{"formula": "Ag8Te3Se", "sg": "No. 1", "case": "mobile holes (h⁺)", "xc": "r²SCAN with spin–orbit coupling", "remark": "The undoped crystal's own electrons and holes change the coefficient by 10 μV/K or more up to 10¹⁹ per cm³ at 600 K and up to 10²⁰ at 900 K, and the second set's often at heavier doping and lower temperature too. Those values, of which some even have their sign reversed, hang on the gap, and on giving electrons and holes the same relaxation time. r2SCAN usually makes a gap too narrow. HSE06 gives these bands a gap of 0.56 eV", "Seebeck coefficient at 900 K (doping 1e+18 per cm³) [μV/K]": -107, "Seebeck coefficient at 900 K (doping 1e+19 per cm³) [μV/K]": -20, "Seebeck coefficient at 900 K (doping 1e+20 per cm³) [μV/K]": 252, "Seebeck coefficient at 900 K (doping 1e+21 per cm³) [μV/K]": 106}
{"formula": "Pt32Si16F", "sg": "No. 123", "case": "spin polarization neglected", "xc": "DFT (r2SCAN)", "computed band gap [eV]": 0.0}
{"formula": "CaZnP", "sg": "No. 12", "case": "evaluated at temperature T = 600 K", "xc": "DFT (r2SCAN)", "lattice thermal conductivity (a) [W/(m K)]": 3.1, "lattice thermal conductivity (b) [W/(m K)]": 2.5, "lattice thermal conductivity (c) [W/(m K)]": 2.1}
{"formula": "strontium lithium nitridoaluminate", "sg": "No. 2", "xc": "DFT (r2SCAN)", "strongest infrared line [cm-1]": 689, "strongest infrared line's intensity [km/mol]": 1313, "total infrared intensity [km/mol]": 8895, "highest polar longitudinal frequency [cm-1]": 871}
{"formula": "Y4N2S3", "sg": "C2/m", "xc": "DFT (r2SCAN)", "energy above hull [meV/atom]": 0.0, "cohesive energy [eV/atom]": 6.12, "density [g/cm³]": 4.17}
{"formula": "HfNTe", "sg": "Pmmn", "xc": "r²SCAN+rVV10", "computed band gap [eV]": 0.0}
{"formula": "P3NO9", "sg": "No. 9", "xc": "hybrid DFT (HSE06)", "net moment [μB per atom]": 0.0}
{"formula": "NaDyNiWO6", "sg": "P21", "case": "at 600 K", "xc": "r²SCAN+U", "lattice thermal conductivity within one 100 nm grain (a) [W/(m K)]": 2.0, "lattice thermal conductivity within one 100 nm grain (b) [W/(m K)]": 2.1, "lattice thermal conductivity within one 100 nm grain (c) [W/(m K)]": 1.6}
{"formula": "ScPdSi", "sg": "No. 194", "xc": "N12", "remark": "doubtful", "density of states within about 0.2 eV of the Fermi level [states/eV per atom]": 0.510}
{"formula": "Fr2PbI2Cl2", "sg": "No. 139", "xc": "hybrid DFT (HSE06)", "computed band gap [eV]": 3.1}
{"formula": "taaffeite (Mg3BeAl8O16)", "xc": "DFT (r2SCAN)", "energy of formation [eV per atom]": -3.3}
{"formula": "Ir2NbAl", "sg": "No. 123", "xc": "PBEsol with spin–orbit coupling", "resistivity at 300 K [μΩ cm]": 10}
{"formula": "rock-salt lithium chloride", "sg": "No. 225", "xc": "SCAN", "computed band gap [eV]": 7.3, "expt.": "band gap 9.4 eV (NaCl structure)"}
{"formula": "manganosite (manganese(II) oxide)", "xc": "BLYP", "highest phonon at Γ with LO-TO splitting [cm⁻¹]": 413, "LO phonon at Γ [cm⁻¹]": 413, "expt.": "zone-centre LO phonon 552 cm⁻¹ (rocksalt, 298 K, IR reflectance)"}
{"formula": "LaLu3N2Se2F2", "sg": "Cm", "case": "-0.5% biaxial strain in the (010) plane", "xc": "DFT (r2SCAN)", "lowest optical phonon at the zone centre (negative if imaginary) [cm⁻¹]": 65.77, "mean electronic relative permittivity": 5.598, "long-wavelength refractive index (mean over directions)": 2.366}
{"formula": "bismuth copper oxyselenide", "sg": "No. 129", "xc": "r²SCAN with spin–orbit coupling", "remark": "The undoped crystal's own electrons and holes change the coefficient by 10 μV/K or more up to 10¹⁸ per cm³ at 300 K, up to 10²⁰ at 600 K and up to 10²⁰ at 900 K, and the second set's often at heavier doping and lower temperature too. Those values, of which some even have their sign reversed, hang on the gap, and on giving electrons and holes the same relaxation time. r2SCAN usually makes a gap too narrow. HSE06 gives these bands a gap of 0.72 eV", "undoped Seebeck coefficient (a, 300 K) [μV/K]": -173, "undoped Seebeck coefficient (a, 600 K) [μV/K]": -124, "undoped Seebeck coefficient (a, 900 K) [μV/K]": -119, "undoped Seebeck coefficient (c, 300 K) [μV/K]": -171, "undoped Seebeck coefficient (c, 600 K) [μV/K]": -42}
{"formula": "face-centered cubic platinum", "case": "+0.75% biaxial strain parallel to (111)", "xc": "MGGAC", "resistivity times mean free path, ρλ (in the basal plane) [10⁻¹⁶ Ω m²]": 4.195, "resistivity times mean free path, ρλ (along c) [10⁻¹⁶ Ω m²]": 3.559}
{"formula": "Sr3Rh2Zn9", "sg": "No. 71", "xc": "DFT (r2SCAN)", "width of hyperbolic range [eV]": 0.00, "mean interband ε2 from 800 to 2500 nm": 41}
{"formula": "Sr5Se4Te", "sg": "No. 87", "xc": "WC", "computed band gap [eV]": 2.0}
{"formula": "RTP (rubidium titanyl phosphate)", "xc": "revPBE+D3", "elastic constant C33 [GPa]": 153, "elastic constant C44 [GPa]": 50.6, "elastic constant C66 [GPa]": 43.8}
{"formula": "Rb5NaS2Te", "sg": "No. 123", "xc": "DFT (PBEsol)", "elastic constant C44 [GPa]": 2.03, "highest zone-centre vibration of the computed cell [cm⁻¹]": 318.4, "Poisson's ratio (Hill average)": 0.344, "longitudinal speed of sound in a polycrystal [km/s]": 2.777, "transverse speed of sound in a polycrystal [km/s]": 1.353, "elastic Debye temperature [K]": 124.3}
{"formula": "La3MoO7", "sg": "P212121", "xc": "r²SCAN+U", "vibrational free energy (50 K) [meV/atom]": 55, "vibrational free energy (100 K) [meV/atom]": 53, "vibrational free energy (200 K) [meV/atom]": 41, "vibrational free energy (298 K) [meV/atom]": 21, "vibrational free energy (600 K) [meV/atom]": -79, "vibrational free energy (1000 K) [meV/atom]": -268}
{"formula": "CsH5P2O6", "sg": "No. 15", "xc": "hybrid DFT (HSE06)", "computed band gap [eV]": 8.2}
{"formula": "Ti3SnO8", "sg": "No. 10", "xc": "B3LYP", "net moment [μB per atom]": 0.0}
{"formula": "Ni2B", "sg": "I4/mcm", "xc": "DFT (r2SCAN)", "computed band gap [eV]": 0.0, "expt.": "band gap 0 eV (metallic, no gap)"}
{"formula": "LaMg2Ga2", "sg": "No. 123", "xc": "DFT (r2SCAN)", "field gradient Vzz (La) [×10²¹ V/m²]": 6.55, "field gradient's asymmetry (La)": 0.00, "quadrupole coupling size (La) [MHz]": 32.6, "highest NQR line (La) [MHz]": 6.99, "field gradient Vzz (Mg) [×10²¹ V/m²]": 0.98, "field gradient's asymmetry (Mg)": 0.19}
{"formula": "Co4Pd", "sg": "No. 166", "xc": "SevenNet-l3i5 (machine-learned potential)", "remark": "without LO-TO splitting", "top optical phonon [cm⁻¹]": 314}
{"formula": "YInO3", "sg": "P63cm", "case": "Ca substituting for Y (site 2 of 2), 1 in 6", "xc": "DFT (r2SCAN)", "lattice constant a [Å]": 6.315, "lattice constant c [Å]": 12.28, "mean distance from the doped site to its 7 nearest neighbours [Å]": 2.449, "change in volume per atom [%]": 0.587}
{"formula": "KCaYCl6", "sg": "No. 163", "xc": "r²SCAN+rVV10", "electron mass (in the ab plane) [m_e]": 3.4, "electron mass (along c) [m_e]": 13}
{"formula": "CaFeP", "sg": "No. 129", "xc": "DFT (r2SCAN)", "mean field temperature [K]": 1750, "Curie Weiss temperature [K]": 1750, "magnon bandwidth [meV]": 520}
{"formula": "Ca5Cu2Ga", "sg": "I4/mcm", "xc": "DFT (r2SCAN)", "nearest neighbours (Cu–Cu) [Å]": 2.40, "nearest neighbours (Ca–Cu) [Å]": 3.08, "nearest neighbours (Ca–Ga) [Å]": 3.26}
{"formula": "Sc2Nb3Si4", "sg": "Pnma", "xc": "DFT (r2SCAN)", "states at the Fermi level [per eV per atom]": 0.33}